{"compound": "Hf4TiN4", "space_group": "I4/m", "method": "r2SCAN", "unit cell volume [Å³]": 223.9, "number of atoms in the cell": 18}